First-principles data

crystal	symmetry	case	theory	remark	result
Mg2CdO3	P-3m1	Mg vacancy	r2SCAN with HSE06 band edges	-	zero-phonon transition energy for electron capture by the q = -1 defect 2.02 eV; Franck–Condon relaxation energy on electron trapping by the -1 charge state 1.11 eV; mean phonon energy E_ph for capture of an electron by the -1 charge state 58 meV; lower-bound estimate of the Huang–Rhys parameter S for electron trapping in charge state -1 19.1; classical nonradiative multiphonon (NMP) barrier for electron capture in charge state -1 0.18 eV; vertical emission energy for radiative electron capture by the -1 state 0.91 eV
Lu4Hf3O12	P-1	Hf self-interstitial	r2SCAN with HSE06 band edges	-	zero-phonon transition energy for hole capture by the q = +3 defect 3.93 eV; relaxation energy E_rel (hole capture, initial charge +3) 0.95 eV; average phonon energy for hole capture in charge state +3 61 meV; lower bound on the HR factor for hole capture at charge +3 15.4; classical barrier ΔE_b for non-radiative hole capture in the +3 charge state 2.35 eV; luminescence peak if a centre of charge +3 captures a hole radiatively 2.99 eV
ordered ZnTe0.5Se0.5	R3m	Fe-for-Zn substitution, on the 3a site, fractional coordinates 0, 0, 0	r2SCAN+rVV10 with HSE06 band edges	-	zero-phonon transition energy for electron capture by the q = +1 defect 1.20 eV; Franck–Condon relaxation energy on electron trapping by the +1 charge state 0.14 eV; vertical emission energy for radiative electron capture by the +1 state 1.06 eV; emission bandwidth at 300 K for electron capture by a center of charge +1 0.20 eV
Ba2Ca(BO3)2	C2/m	K-for-Ba substitution	r2SCAN with HSE06 band edges	further charges may be stable	zero-phonon transition energy for electron capture by the q = 0 defect 4.68 eV; Franck–Condon relaxation energy on electron trapping by the 0 charge state 1.09 eV; mean phonon energy E_ph for capture of an electron by the 0 charge state 80 meV; lower-bound estimate of the Huang–Rhys parameter S for electron trapping in charge state 0 13.6; classical nonradiative multiphonon (NMP) barrier for electron capture in charge state 0 2.96 eV; vertical emission energy for radiative electron capture by the 0 state 3.59 eV
Ba2MgB6O12	R-3	B vacancy	r2SCAN with HSE06 band edges	-	zero-phonon transition energy for electron capture by the q = -1 defect 3.79 eV; Franck–Condon relaxation energy on electron trapping by the -1 charge state 4.36 eV; mean phonon energy E_ph for capture of an electron by the -1 charge state 47 meV; lower-bound estimate of the Huang–Rhys parameter S for electron trapping in charge state -1 92.9; classical nonradiative multiphonon (NMP) barrier for electron capture in charge state -1 0.02 eV
BeCN2	I-4m2	O-for-N substitution	r2SCAN with HSE06 band edges	-	zero-phonon transition energy for hole capture by the q = 0 defect 2.53 eV; classical barrier ΔE_b for non-radiative hole capture in the 0 charge state 0.02 eV
NaLaGa4S8	Fddd	S vacancy, site 32h at 0.0 0.0 0.58	r2SCAN with HSE06 band edges	further charges may be stable	zero-phonon transition energy for electron capture by the q = +1 defect 1.91 eV; Franck–Condon relaxation energy on electron trapping by the +1 charge state 1.01 eV; mean phonon energy E_ph for capture of an electron by the +1 charge state 22 meV; lower-bound estimate of the Huang–Rhys parameter S for electron trapping in charge state +1 45.2; classical nonradiative multiphonon (NMP) barrier for electron capture in charge state +1 0.20 eV; vertical emission energy for radiative electron capture by the +1 state 0.90 eV
Ba3Sc(CO3)F7	Cmcm	Mg-for-Sc substitution	r2SCAN with HSE06 band edges	-	zero-phonon transition energy for electron capture by the q = 0 defect 5.73 eV; Franck–Condon relaxation energy on electron trapping by the 0 charge state 1.22 eV; mean phonon energy E_ph for capture of an electron by the 0 charge state 81 meV; lower-bound estimate of the Huang–Rhys parameter S for electron trapping in charge state 0 15.2; classical nonradiative multiphonon (NMP) barrier for electron capture in charge state 0 4.14 eV; vertical emission energy for radiative electron capture by the 0 state 4.50 eV
orthorhombic LaInO3	Pnma	O vacancy, site 4c at 0.46 0.25 0.61	r2SCAN with HSE06 band edges	further charges may be stable	zero-phonon transition energy for hole capture by the q = +1 defect 2.67 eV; relaxation energy E_rel (hole capture, initial charge +1) 0.92 eV; average phonon energy for hole capture in charge state +1 42 meV; lower bound on the HR factor for hole capture at charge +1 21.8; classical barrier ΔE_b for non-radiative hole capture in the +1 charge state 0.83 eV; luminescence peak if a centre of charge +1 captures a hole radiatively 1.75 eV
2H-MoSe2	P6_3/mmc	antisite Se on the Mo sublattice	r2SCAN+rVV10 with HSE06 band edges	further charges may be stable; The perfect crystal gains by a distortion that a defect or a carrier set off in another calculation, so it is probably unstable at 0 K, and these numbers are for the undistorted form	zero-phonon transition energy for hole capture by the q = -1 defect 0.74 eV; relaxation energy E_rel (hole capture, initial charge -1) 0.03 eV; luminescence peak if a centre of charge -1 captures a hole radiatively 0.71 eV; PL band width W(300 K) for hole capture by the -1 state 0.09 eV
o-HfO2	Pca2_1	Fe-for-Hf substitution	r2SCAN with HSE06 band edges	-	zero-phonon transition energy for hole capture by the q = -2 defect 3.60 eV; relaxation energy E_rel (hole capture, initial charge -2) 0.87 eV; average phonon energy for hole capture in charge state -2 68 meV; lower bound on the HR factor for hole capture at charge -2 12.8; luminescence peak if a centre of charge -2 captures a hole radiatively 2.73 eV
cubic ZrOS	-	Er-for-Zr substitution	r2SCAN with HSE06 band edges	further charges may be stable	zero-phonon transition energy for electron capture by the q = 0 defect 3.31 eV
berlinite (AlPO4)	P3_121	N-for-O substitution, multiplicity 6, Wyckoff letter c, fractional position 0.16, 0.74, 0.78	r2SCAN with HSE06 band edges	-	zero-phonon transition energy for electron capture by the q = 0 defect 4.00 eV; Franck–Condon relaxation energy on electron trapping by the 0 charge state 1.31 eV; mean phonon energy E_ph for capture of an electron by the 0 charge state 99 meV; lower-bound estimate of the Huang–Rhys parameter S for electron trapping in charge state 0 13.3; vertical emission energy for radiative electron capture by the 0 state 2.69 eV
Mg2TiO4	P4_122	antisite Mg on the Ti sublattice	r2SCAN with HSE06 band edges	further charges may be stable	zero-phonon transition energy for electron capture by the q = -1 defect 3.07 eV; Franck–Condon relaxation energy on electron trapping by the -1 charge state 1.11 eV; mean phonon energy E_ph for capture of an electron by the -1 charge state 62 meV; lower-bound estimate of the Huang–Rhys parameter S for electron trapping in charge state -1 17.9; classical nonradiative multiphonon (NMP) barrier for electron capture in charge state -1 0.87 eV; vertical emission energy for radiative electron capture by the -1 state 1.96 eV
ordered Mg0.5Hg0.5Se	Cm	Hg vacancy, on the 2a site, fractional coordinates 0.75, 0, 0.24	r2SCAN+rVV10 with HSE06 band edges	-	zero-phonon transition energy for electron capture by the q = -1 defect 0.56 eV; Franck–Condon relaxation energy on electron trapping by the -1 charge state 0.47 eV; mean phonon energy E_ph for capture of an electron by the -1 charge state 27 meV; lower-bound estimate of the Huang–Rhys parameter S for electron trapping in charge state -1 17.5; classical nonradiative multiphonon (NMP) barrier for electron capture in charge state -1 0.00 eV
4H-SnS2	P63mc	Sn vacancy	r2SCAN+rVV10 with HSE06 band edges	-	zero-phonon transition energy for electron capture by the q = +1 defect 1.17 eV; Franck–Condon relaxation energy on electron trapping by the +1 charge state 0.72 eV; mean phonon energy E_ph for capture of an electron by the +1 charge state 18 meV; lower-bound estimate of the Huang–Rhys parameter S for electron trapping in charge state +1 39.8; classical nonradiative multiphonon (NMP) barrier for electron capture in charge state +1 0.07 eV
rhombohedral LaOF	-	Mg-for-La substitution	r2SCAN with HSE06 band edges	further charges may be stable	zero-phonon transition energy for electron capture by the q = 0 defect 4.60 eV; Franck–Condon relaxation energy on electron trapping by the 0 charge state 1.59 eV; mean phonon energy E_ph for capture of an electron by the 0 charge state 43 meV; lower-bound estimate of the Huang–Rhys parameter S for electron trapping in charge state 0 37.1; classical nonradiative multiphonon (NMP) barrier for electron capture in charge state 0 1.42 eV; vertical emission energy for radiative electron capture by the 0 state 3.01 eV
orthorhombic Ca2Si	Pnma	B on Si's site	r2SCAN with HSE06 band edges	-	zero-phonon transition energy for hole capture by the q = -1 defect 0.41 eV; relaxation energy E_rel (hole capture, initial charge -1) 0.17 eV; average phonon energy for hole capture in charge state -1 24 meV; lower bound on the HR factor for hole capture at charge -1 7.0; classical barrier ΔE_b for non-radiative hole capture in the -1 charge state 0.09 eV; luminescence peak if a centre of charge -1 captures a hole radiatively 0.25 eV
beta-GeSe2	P21/c	Ge vacancy, site 4e at 0.17 0.15 0.28	r2SCAN+rVV10 with HSE06 band edges	further charges may be stable	zero-phonon transition energy for hole capture by the q = -2 defect 1.71 eV; relaxation energy E_rel (hole capture, initial charge -2) 0.53 eV; average phonon energy for hole capture in charge state -2 10 meV; lower bound on the HR factor for hole capture at charge -2 53.6; classical barrier ΔE_b for non-radiative hole capture in the -2 charge state 0.67 eV; luminescence peak if a centre of charge -2 captures a hole radiatively 1.18 eV
tetragonal Cu2S	-	F-for-S substitution	r2SCAN with HSE06 band edges	further charges may be stable	zero-phonon transition energy for hole capture by the q = -1 defect 1.10 eV; relaxation energy E_rel (hole capture, initial charge -1) 0.16 eV; average phonon energy for hole capture in charge state -1 17 meV; classical barrier ΔE_b for non-radiative hole capture in the -1 charge state 1.44 eV; luminescence peak if a centre of charge -1 captures a hole radiatively 0.95 eV; PL band width W(300 K) for hole capture by the -1 state 0.22 eV
Li2B6O9F2	Cc	Mg-for-Li substitution, on the 4a site, fractional coordinates 0.08, 0.25, 0.17	r2SCAN with HSE06 band edges	-	zero-phonon transition energy for hole capture by the q = -3 defect 7.16 eV; relaxation energy E_rel (hole capture, initial charge -3) 2.60 eV; average phonon energy for hole capture in charge state -3 67 meV; classical barrier ΔE_b for non-radiative hole capture in the -3 charge state 2.00 eV; luminescence peak if a centre of charge -3 captures a hole radiatively 4.56 eV; PL band width W(300 K) for hole capture by the -3 state 1.06 eV
Zn2Si2AsP3	C2	Si vacancy	r2SCAN with HSE06 band edges	further charges may be stable	zero-phonon transition energy for electron capture by the q = +1 defect 1.25 eV; Franck–Condon relaxation energy on electron trapping by the +1 charge state 0.47 eV; mean phonon energy E_ph for capture of an electron by the +1 charge state 27 meV; lower-bound estimate of the Huang–Rhys parameter S for electron trapping in charge state +1 17.5; classical nonradiative multiphonon (NMP) barrier for electron capture in charge state +1 0.32 eV; vertical emission energy for radiative electron capture by the +1 state 0.77 eV
Mg6TiO8	Fm-3m	Nb on Ti's site	r2SCAN with HSE06 band edges	further charges may be stable	zero-phonon transition energy for hole capture by the q = 0 defect 4.33 eV; relaxation energy E_rel (hole capture, initial charge 0) 1.05 eV; average phonon energy for hole capture in charge state 0 79 meV; lower bound on the HR factor for hole capture at charge 0 13.2; luminescence peak if a centre of charge 0 captures a hole radiatively 3.28 eV
wurtz-stannite Li2CdSnS4	-	antisite Li on the Sn sublattice	r2SCAN with HSE06 band edges	-	zero-phonon transition energy for electron capture by the q = 0 defect 1.80 eV; Franck–Condon relaxation energy on electron trapping by the 0 charge state 0.47 eV; mean phonon energy E_ph for capture of an electron by the 0 charge state 41 meV; lower-bound estimate of the Huang–Rhys parameter S for electron trapping in charge state 0 11.6; classical nonradiative multiphonon (NMP) barrier for electron capture in charge state 0 0.94 eV; vertical emission energy for radiative electron capture by the 0 state 1.33 eV